With r2SCAN meta-GGA, we obtain for EuTiN2 (space group #59) a density of states at the Fermi level of 0.26 per eV per atom.

Calculations on SrCa5Bi6 (space group #10) with r2SCAN+rVV10 yield an average volume of strontium atoms by Bader partitioning of 20.9 Å3, an average volume of calcium atoms by Bader partitioning of 15.8 Å3 and an average volume of bismuth atoms by Bader partitioning of 45.6 Å3.

With r2SCAN meta-GGA, we obtain for Hf6NbAl5 (space group Cmmm) a cell volume per atom of 18.9 Å³ per atom.

Calculations on BaO2 (space group C2/m) (on the lattice of SrO2) with DFT-LDA yield a calculated bandgap energy of 1.77 eV.

Calculations on Rb2EuBr5 (space group #62) with r2SCAN+rVV10 yield an average net Bader charge per Rb atom of 0.84 e, an average net Bader charge per Eu atom of 1.87 e and an average net Bader charge per Br atom of -0.71 e.

With r2SCAN meta-GGA, we obtain for CuCo5O8 (space group #166) an asymptotic Curie temperature of -206 K.

With r2SCAN meta-GGA, we obtain for a (10-10)-oriented surface of B82 Ni2In (without spin polarization) (remark: perhaps lowered by a distortion) a γ_surf of 1.36 J m-2.

Calculations on BaRuP (space group #129) with r2SCAN meta-GGA yield a superconducting T_c for a Coulomb pseudopotential of 0.10 of 0.00 K and a superconducting T_c for a Coulomb pseudopotential of 0.16 of 0.00 K.

Calculations on C7H14Cl2O3 (space group Pmn21) with r2SCAN meta-GGA yield a r²SCAN bandgap excluding SOC of 5.10 eV.

With r2SCAN meta-GGA, we obtain for Sc6Ni5 (space group #71) a cell volume per atom of 16.7 Å³ per atom.

With r2SCAN meta-GGA, we obtain for Hf2RhGa3 (space group #8) a nearest-neighbour Rh–Ga distance of 2.45 angstrom, a shortest Ga–Ga distance of 2.52 angstrom, a nearest-neighbour Hf–Ga distance of 2.87 angstrom and a nearest-neighbour Hf–Rh distance of 2.87 angstrom.

With r2SCAN meta-GGA, we obtain for SrCu2O3 (space group Pmmn) (-0.5% uniaxial strain along [001]) (remark: doubtful: the result may have an error that comes from the set-up or the analysis) a softest optical mode frequency at q = 0 (negative if unstable) of 123.0 cm⁻¹.